1. tetragonal TiMo2 (I4/mmm, no. 139): PET-OMAD-S (machine-learned potential) cell volume 92.02 Å³, number of atoms in the cell 6, volume per atom 15.34 Å³
2. hexagonal HfZrNi2Al2 (P-62m, no. 189): PET-OMat-S (machine-learned potential) cell volume 284.8 Å³, number of formula units Z 3
3. tetragonal Rb7Au3O2 (I4/mmm, no. 139): r2SCAN cell volume (24 atoms) 850.1 Å³
4. orthorhombic Sr2Ge (Pnma): PBE cell volume (Z = 4) 410.5 Å³
5. monoclinic CuAgZnSiSe2Te2 (C2, no. 5): HSE06 cell volume 409.7 Å³, number of atoms in the cell 16, volume per atom 25.61 Å³
6. Na2CeTbSe4 (P2/m): r2SCAN+rVV10 cell volume 210.6 Å³, number of formula units Z 1
7. tetragonal TaIrRhZn (I-4m2, no. 119): LDA cell volume (8 atoms) 114.1 Å³
8. orthorhombic ZrTiVN3 (Imm2, no. 44): MACE-MPA-0 (machine-learned potential) cell volume (Z = 2) 123.3 Å³, volume per atom 10.27 Å³
9. full-Heusler ZrRu2Sn: PET-OMat-S (machine-learned potential) cell volume 270.8 Å³, number of formula units Z 4
10. Ba2Mg6In (C2/m): r2SCAN cell volume 547.2 Å³, number of formula units Z 2
11. monoclinic Sr2Ca3Ir2 (C2/m, no. 12): PET-OMat-S (machine-learned potential) cell volume 415.9 Å³, number of atoms in the cell 14, volume per atom 29.71 Å³
12. Rb2OsO2F4 (C2/m): r2SCAN (remark: doubtful: two programs disagree under PBEsol) cell volume (Z = 2) 294.1 Å³
13. monoclinic Ag2CdSiSe3Te (Cm, no. 8): HSE06 cell volume 436.7 Å³, number of atoms in the cell 16
14. monoclinic CdSnZn2O4 (C2/m, no. 12): PBE cell volume 209.7 Å³, number of formula units Z 2, volume per atom 13.11 Å³
15. monoclinic MgCuInTe2S (Cm, no. 8): r2SCAN cell volume (Z = 2) 335.3 Å³, volume per atom 27.94 Å³
16. trigonal NbMoAs2 (P3m1, no. 156): PET-OMat-S (machine-learned potential) cell volume (Z = 2) 136.3 Å³, volume per atom 17.04 Å³